Simulation summary

[Boltzmann equation in r²SCAN, with N's mass set to 4] wurtsalt N2ZnZr in P3m1, temperature: 300, mass of: N, mass: 4.0: mean lattice thermal conductivity at 300 K by the Boltzmann equation in r2SCAN, with one element's mass changed = 9.88 W/(m K), lattice thermal conductivity in its best direction at 300 K by the Boltzmann equation in r2SCAN, with one element's mass changed = 10.47 W/(m K), lattice thermal conductivity in its worst direction at 300 K by the Boltzmann equation in r2SCAN, with one element's mass changed = 8.69 W/(m K), ratio of the best direction's lattice thermal conductivity to the worst's at 300 K by the Boltzmann equation in r2SCAN, with one element's mass changed = 1.21, mean lattice thermal conductivity with one isotope of each element at 300 K by the Boltzmann equation in r2SCAN, with one element's mass changed = 10.29 W/(m K), mean width of the phonons, as a share of their frequency, at 300 K by the Boltzmann equation in r2SCAN, with one element's mass changed = 2.40 %
[Boltzmann equation in r²SCAN, with Rb's mass set to 10] Rb2TiSi3O9 in P63/m, temperature: 300, mass of: Rb, mass: 10.0: mean lattice thermal conductivity at 300 K by the Boltzmann equation in r2SCAN, with one element's mass changed = 3.69 W/(m K), lattice thermal conductivity in its best direction at 300 K by the Boltzmann equation in r2SCAN, with one element's mass changed = 4.81 W/(m K), lattice thermal conductivity in its worst direction at 300 K by the Boltzmann equation in r2SCAN, with one element's mass changed = 3.13 W/(m K), ratio of the best direction's lattice thermal conductivity to the worst's at 300 K by the Boltzmann equation in r2SCAN, with one element's mass changed = 1.54, mean lattice thermal conductivity with one isotope of each element at 300 K by the Boltzmann equation in r2SCAN, with one element's mass changed = 3.71 W/(m K), mean width of the phonons, as a share of their frequency, at 300 K by the Boltzmann equation in r2SCAN, with one element's mass changed = 2.23 %
[Boltzmann equation in r²SCAN, with Y's mass set to 22.2] Y2Si2O7 in Fd-3m, temperature: 300, mass of: Y, mass: 22.2: mean lattice thermal conductivity at 300 K by the Boltzmann equation in r2SCAN, with one element's mass changed = 9.03 W/(m K), lattice thermal conductivity in its best direction at 300 K by the Boltzmann equation in r2SCAN, with one element's mass changed = 9.03 W/(m K), lattice thermal conductivity in its worst direction at 300 K by the Boltzmann equation in r2SCAN, with one element's mass changed = 9.03 W/(m K), ratio of the best direction's lattice thermal conductivity to the worst's at 300 K by the Boltzmann equation in r2SCAN, with one element's mass changed = 1.00, mean lattice thermal conductivity with one isotope of each element at 300 K by the Boltzmann equation in r2SCAN, with one element's mass changed = 9.05 W/(m K), mean width of the phonons, as a share of their frequency, at 300 K by the Boltzmann equation in r2SCAN, with one element's mass changed = 1.96 %
[Boltzmann equation in r²SCAN+rVV10, with Sc's mass set to 167.3] Sc2SeS2 in Immm, temperature: 300, grain: 20, mass of: Sc, mass: 167.3: mean lattice thermal conductivity at 300 K by the Boltzmann equation in r2SCAN, with one element's mass changed = 6.38 W/(m K), lattice thermal conductivity in its best direction at 300 K by the Boltzmann equation in r2SCAN, with one element's mass changed = 7.52 W/(m K), lattice thermal conductivity in its worst direction at 300 K by the Boltzmann equation in r2SCAN, with one element's mass changed = 4.62 W/(m K), ratio of the best direction's lattice thermal conductivity to the worst's at 300 K by the Boltzmann equation in r2SCAN, with one element's mass changed = 1.63, mean lattice thermal conductivity with one isotope of each element at 300 K by the Boltzmann equation in r2SCAN, with one element's mass changed = 6.41 W/(m K), mean width of the phonons, as a share of their frequency, at 300 K by the Boltzmann equation in r2SCAN, with one element's mass changed = 1.99 %
[Boltzmann equation in r²SCAN+rVV10, with Be's mass set to 65.4] As2Be in I4_122, temperature: 300, mass of: Be, mass: 65.4: mean lattice thermal conductivity at 300 K by the Boltzmann equation in r2SCAN, with one element's mass changed = 4.64 W/(m K), lattice thermal conductivity in its best direction at 300 K by the Boltzmann equation in r2SCAN, with one element's mass changed = 5.73 W/(m K), lattice thermal conductivity in its worst direction at 300 K by the Boltzmann equation in r2SCAN, with one element's mass changed = 4.09 W/(m K), ratio of the best direction's lattice thermal conductivity to the worst's at 300 K by the Boltzmann equation in r2SCAN, with one element's mass changed = 1.40, mean lattice thermal conductivity with one isotope of each element at 300 K by the Boltzmann equation in r2SCAN, with one element's mass changed = 4.64 W/(m K), mean width of the phonons, as a share of their frequency, at 300 K by the Boltzmann equation in r2SCAN, with one element's mass changed = 1.68 %